Calculations on trigonal Zr4Tl2C2N (P-3m1) with r²SCAN (remark: the magnetic order is undecided) yield a net moment of 0.06 μB per atom.
With r²SCAN, we obtain for tetragonal Ca2Pt3CuSn4 (P-4m2) a plasma frequency of 4.80 eV, a rms Fermi velocity of 6.86 ×10⁵ m/s, a resistivity times mean free path of 15.1 ×10⁻¹⁶ Ω m², a lowest plasma frequency of 3.22 eV, a highest plasma frequency of 5.42 eV and a resistivity times mean free path along best axis of 11.8 ×10⁻¹⁶ Ω m².
With r²SCAN, we obtain for rhombohedral Rb2GaTe3O12 (R-3m) a quadrupole coupling size (Ga) of 0.386 MHz, a highest NQR line (Ga) of 0.193 MHz, a field gradient Vzz (Te) of -21.3 ×10²¹ V/m² and a field gradient's asymmetry (Te) of 0.18.
With r²SCAN, we obtain for the (001) surface of YPtSi (Pnma) (ending in PtSi over Y) a work function of 4.42 eV.
Calculations on MgZn2Sb3 (P21/c) (temperature: 600, bands: hse06, carriers: holes, doping: 19) with perturbation theory (r2SCAN) yield an electronic permittivity, as AMSET was given it of 18.7.
With r²SCAN, we obtain for tetragonal Rh4Zn2InGa (P4/mmm) an energy of formation of -0.59 eV per atom.
Calculations on CaBi2SnO8 (Cmmm) with r²SCAN yield an energy above hull of 71 meV/atom, a cohesive energy of 4.25 eV/atom, a density of 7.19 g/cm³ and a formation energy with spin-orbit coupling of -1.453 eV/atom.
With r²SCAN, we obtain for monoclinic ScIrO4 (P21/c) an electron mass (at 14° from c) of 1.3 m_e, an electron mass (at 14° from the normal to the bc plane) of 3.5 m_e and an electron mass (along b) of 5.6 m_e.
Calculations on a neutral vanadium antisite on the tungsten site in orthorhombic W2VSnS8 (Imm2) (24-atom cell, chemical potentials of the pure elements) with r2SCAN+rVV10 yield a defect formation energy of -0.27 eV.
Calculations on Sc2HfN3 (P-3m1) with r²SCAN yield a daylight through a 10 nm film of 95 %, a width of hyperbolic range of 0.00 eV and a mean interband ε2 from 800 to 2500 nm of 5.3.
With r2SCAN+U, we obtain for La4Mo2O11 (P42/n) a bulk over shear modulus of 2.26, a longitudinal sound speed of 5.76 km/s, a transverse sound speed of 3.04 km/s, a mean sound speed of 3.40 km/s, a Debye temperature of 418 K and a minimum lattice thermal conductivity of 1.1 W/(m K).
With r2SCAN+D3(BJ)-ATM, we obtain for monoclinic Sb4S5 (P21) a volume of 29.7 Å³ per atom.